First-principles data

Within r²SCAN+rVV10, Sr6TeSe2S3 (space group C2/m) is found to have a field gradient Vzz (Te) of 2.96 ×10²¹ V/m², a field gradient's asymmetry (Te) of 0.85, a field gradient Vzz (Se) of 2.22 ×10²¹ V/m² and a field gradient's asymmetry (Se) of 0.37.

Within DFT (r2SCAN), CaHfCu4Al2 (space group P-6m2) is found to have a field gradient Vzz (Ca) of -0.54 ×10²¹ V/m², a field gradient's asymmetry (Ca) of 0.00, a quadrupole coupling size (Ca) of 0.536 MHz, a highest NQR line (Ca) of 0.115 MHz, a field gradient Vzz (Hf) of -12.5 ×10²¹ V/m² and a field gradient's asymmetry (Hf) of 0.00.

Ni2 Pd1 Ti1 (space group P4/mmm) was studied in DFT (r2SCAN), where its field gradient Vzz (Ti) equals 0.02 ×10²¹ V/m², its field gradient Vzz (Ni) equals -3.66 ×10²¹ V/m², its field gradient's asymmetry (Ni) equals 0.63, its quadrupole coupling size (Ni) equals 14.3 MHz, its highest NQR line (Ni) equals 7.62 MHz and its field gradient Vzz (Pd) equals -7.05 ×10²¹ V/m².

Within DFT (r2SCAN), Ca1 O3 Pd1 (space group Pnma) is found to have a field gradient Vzz (Ca) of -2.45 ×10²¹ V/m², a field gradient's asymmetry (Ca) of 0.25, a quadrupole coupling size (Ca) of 2.41 MHz and a highest NQR line (Ca) of 0.514 MHz.

Hf1 O4 Zn2 (space group C2/m) was studied in DFT (r2SCAN), where its field gradient Vzz (Zn) equals 6.47 ×10²¹ V/m², its field gradient's asymmetry (Zn) equals 0.83, its quadrupole coupling size (Zn) equals 19.1 MHz, its highest NQR line (Zn) equals 5.20 MHz, its field gradient Vzz (Hf) equals 18.9 ×10²¹ V/m² and its field gradient's asymmetry (Hf) equals 0.38.

Ag4 Ba2 Bi3 Sn1 (space group P4̄m2) was studied in r²SCAN+rVV10, where its field gradient Vzz (Ba) equals 2.65 ×10²¹ V/m², its field gradient's asymmetry (Ba) equals 0.63, its quadrupole coupling size (Ba) equals 15.1 MHz, its highest NQR line (Ba) equals 8.06 MHz, its field gradient Vzz (Sn) equals -21.8 ×10²¹ V/m² and its field gradient's asymmetry (Sn) equals 0.00.

Within DFT (r2SCAN), Ba4CaMg3 (space group Pmmm) is found to have a field gradient Vzz (Ca) of 1.00 ×10²¹ V/m², a field gradient's asymmetry (Ca) of 0.94, a quadrupole coupling size (Ca) of 0.982 MHz and a highest NQR line (Ca) of 0.191 MHz.

Within DFT (r2SCAN), As2 Sn2 Ti5 (space group Cmce) is found to have a field gradient Vzz (Sn) of 17.4 ×10²¹ V/m², a field gradient's asymmetry (Sn) of 0.77, a field gradient Vzz (As) of -3.02 ×10²¹ V/m², a field gradient's asymmetry (As) of 0.97, a quadrupole coupling size (As) of 22.7 MHz and a highest NQR line (As) of 13.0 MHz.

Within r²SCAN+rVV10, K2Sn2Se5 (space group C2/c) is found to have a field gradient Vzz (K) of -1.12 ×10²¹ V/m², a field gradient's asymmetry (K) of 0.66, a quadrupole coupling size (K) of 1.63 MHz, a highest NQR line (K) of 0.873 MHz, a field gradient Vzz (Sn) of -5.63 ×10²¹ V/m² and a field gradient's asymmetry (Sn) of 0.91.

Within DFT (r2SCAN), F6 In1 Sc1 Tl2 (space group R3̄) is found to have a field gradient Vzz (Tl) of -0.38 ×10²¹ V/m², a field gradient's asymmetry (Tl) of 0.00, a field gradient Vzz (Sc) of -0.72 ×10²¹ V/m², a field gradient's asymmetry (Sc) of 0.00, a quadrupole coupling size (Sc) of 3.84 MHz and a highest NQR line (Sc) of 0.822 MHz.

Within r²SCAN+U+rVV10, Cl6 In1 Pb1 V1 (space group P312) is found to have a field gradient Vzz (Pb) of 10.2 ×10²¹ V/m², a field gradient's asymmetry (Pb) of 0.00, a field gradient Vzz (In) of -0.43 ×10²¹ V/m², a field gradient's asymmetry (In) of 0.00, a quadrupole coupling size (In) of 7.99 MHz and a highest NQR line (In) of 1.33 MHz.

SrCu2Se2 (space group Pnma) was studied in DFT (r2SCAN), where its field gradient Vzz (Sr) equals -3.40 ×10²¹ V/m², its field gradient's asymmetry (Sr) equals 0.16, its quadrupole coupling size (Sr) equals 25.0 MHz and its highest NQR line (Sr) equals 4.16 MHz.

Within DFT (r2SCAN), Ir1 O6 Pd1 V1 (space group P3̄1c) is found to have a field gradient Vzz (V) of -1.64 ×10²¹ V/m², a field gradient's asymmetry (V) of 0.00, a quadrupole coupling size (V) of 2.07 MHz, a highest NQR line (V) of 0.443 MHz, a field gradient Vzz (O) of -10.2 ×10²¹ V/m² and a field gradient's asymmetry (O) of 0.94.

As3 La2 Pd4 Sb1 (space group P4̄m2) was studied in DFT (r2SCAN), where its field gradient Vzz (La) equals 1.54 ×10²¹ V/m², its field gradient's asymmetry (La) equals 0.93, its quadrupole coupling size (La) equals 7.69 MHz, its highest NQR line (La) equals 1.49 MHz, its field gradient Vzz (Sb) equals -19.0 ×10²¹ V/m² and its field gradient's asymmetry (Sb) equals 0.00.

Within r²SCAN+rVV10, C₁₉H₁₁Cl₂N₃O₂S (space group P1̄) is found to have a field gradient Vzz (S) of -18.5 ×10²¹ V/m², a field gradient's asymmetry (S) of 0.93, a quadrupole coupling size (S) of 31.0 MHz and a highest NQR line (S) of 17.6 MHz.

Within DFT (r2SCAN), Ca2 In6 Rh1 (space group P3̄m1) is found to have a field gradient Vzz (Ca) of 1.12 ×10²¹ V/m², a field gradient's asymmetry (Ca) of 0.00, a quadrupole coupling size (Ca) of 1.11 MHz, a highest NQR line (Ca) of 0.237 MHz, a field gradient Vzz (Rh) of -1.74 ×10²¹ V/m² and a field gradient's asymmetry (Rh) of 0.00.

Mg2RuGa3 (space group P63/mmc) was studied in DFT (r2SCAN), where its field gradient Vzz (Mg) equals 1.25 ×10²¹ V/m², its field gradient's asymmetry (Mg) equals 0.00, its quadrupole coupling size (Mg) equals 6.02 MHz, its highest NQR line (Mg) equals 1.81 MHz, its field gradient Vzz (Ru) equals -2.30 ×10²¹ V/m² and its field gradient's asymmetry (Ru) equals 0.00.

Within r²SCAN+U, Tl2PbNiF6 (space group Pmmn) is found to have a field gradient Vzz (Tl) of -1.81 ×10²¹ V/m², a field gradient's asymmetry (Tl) of 0.03, a field gradient Vzz (Pb) of -8.26 ×10²¹ V/m², a field gradient's asymmetry (Pb) of 0.88, a field gradient Vzz (Ni) of 0.40 ×10²¹ V/m² and a field gradient's asymmetry (Ni) of 0.06.

Li2 Na2 Se4 Ti1 (space group I4̄2m) was studied in r²SCAN+rVV10, where its field gradient Vzz (Na) equals 0.46 ×10²¹ V/m², its field gradient's asymmetry (Na) equals 0.27, its quadrupole coupling size (Na) equals 1.15 MHz, its highest NQR line (Na) equals 0.579 MHz, its field gradient Vzz (Li) equals -0.056 ×10²¹ V/m² and its field gradient's asymmetry (Li) equals 0.38.

Within r²SCAN+rVV10, Tl2IBr3 (space group Ibam) is found to have a field gradient Vzz (Tl) of 8.13 ×10²¹ V/m², a field gradient's asymmetry (Tl) of 0.09, a field gradient Vzz (I) of 153 ×10²¹ V/m², a field gradient's asymmetry (I) of 0.02, a quadrupole coupling size (I) of 2553 MHz and a highest NQR line (I) of 766 MHz.

Within DFT (r2SCAN), Ca1 La1 Y1 (space group I4mm) is found to have a field gradient Vzz (Ca) of -0.81 ×10²¹ V/m², a field gradient's asymmetry (Ca) of 0.11, a quadrupole coupling size (Ca) of 0.800 MHz, a highest NQR line (Ca) of 0.171 MHz, a field gradient Vzz (La) of -2.27 ×10²¹ V/m² and a field gradient's asymmetry (La) of 0.13.

SrBOF3 (space group P21/c) was studied in DFT (r2SCAN), where its field gradient Vzz (Sr) equals 5.73 ×10²¹ V/m², its field gradient's asymmetry (Sr) equals 0.45, its quadrupole coupling size (Sr) equals 42.3 MHz, its highest NQR line (Sr) equals 6.93 MHz, its field gradient Vzz (B) equals -1.10 ×10²¹ V/m² and its field gradient's asymmetry (B) equals 0.79.

Au4 Zn3 Zr1 (space group R3̄m) was studied in DFT (r2SCAN), where its field gradient Vzz (Zr) equals -1.61 ×10²¹ V/m², its field gradient's asymmetry (Zr) equals 0.00, its quadrupole coupling size (Zr) equals 6.87 MHz and its highest NQR line (Zr) equals 2.06 MHz.

Pt2 Rh1 Y1 (space group P4/mmm) was studied in DFT (r2SCAN), where its field gradient Vzz (Y) equals -1.22 ×10²¹ V/m², its field gradient's asymmetry (Y) equals 0.00, its field gradient Vzz (Rh) equals -3.64 ×10²¹ V/m² and its field gradient's asymmetry (Rh) equals 0.00.